Simulation summary

r2SCAN gives LaScHfIr₂ [I4̄m2] a small-sphere absorption in water over the 400–700 nm range of 15 μm²/μm³ and a small-sphere absorption in water over the 700–1350 nm range of 5.7 μm²/μm³.

r2SCAN predicts that SrGaGeH [P3m1] has a wavenumber of the highest-lying longitudinal polar phonon of 1292 cm⁻¹.

r2SCAN predicts that LaYInSn [Amm2] has a principal EFG component Vzz at the In site of -11.1 ×10²¹ V/m², an asymmetry parameter η of the In EFG tensor of 0.69, a magnitude of the In quadrupole coupling constant of 206 MHz, a highest In NQR frequency of 33.0 MHz, a principal EFG component Vzz at the Sn site of -8.24 ×10²¹ V/m² and an asymmetry parameter η of the Sn EFG tensor of 0.74.

r2SCAN+rVV10 predicts that Ge3Te4 [R-3m] has a formation enthalpy of 0.0 eV/atom.

r2SCAN predicts that Ba₂CaAu₃Sn₄ [P4̄m2] has a C11 of 77.9 GPa, a C12 of 36.5 GPa, a C13 of 44.4 GPa, a C33 of 80.6 GPa and a C66 of 24.6 GPa.

r2SCAN predicts that Sr3LaNi8 [R3m] has a formation enthalpy of 0.0 eV/atom.

r2SCAN predicts that TaCoIr [C2/m] has a product of resistivity and electron mean free path along the least favourable axis of 20.0 ×10⁻¹⁶ Ω m² and a current spin polarisation P of 30 %.

r2SCAN predicts that Ag₅(BF₄)₂F₄ [P1̄] has a V/N of 13 Å³/atom.

r2SCAN predicts that La2RuIr3As4 [P-4m2] has a V/N of 19 Å³/atom.

PBEsol gives Mn₂Co₄SnPb [P4/mmm] a mixing energy relative to MnCo₂Sn and MnCo₂Pb in the Fm3̄m structure of 1.018 meV atom⁻¹.

r2SCAN gives DyTiO₃Cl [C2/m] (at 300 K) a lattice thermal conductivity (kL) of 3.8 W/(m·K), a kL (no isotope scattering) of 3.8 W/(m·K), a lattice thermal conductivity at a crystallite size of 100 nm of 2.9 W/(m·K), a lattice thermal diffusivity αL of 1.7 mm²/s, a CV of 2.22 MJ/(m³ K) and an anharmonic linewidth/frequency (heat-capacity-weighted, %) of 2.7.

r2SCAN+rVV10 gives a neutral manganese self-interstitial in KMnCl₃ [P2₁/m] (30-atom cell, from the pure elements) (remark: not the ground state; doubtful: it includes the strain energy of another functional's geometry) an E_f of 2.6 eV.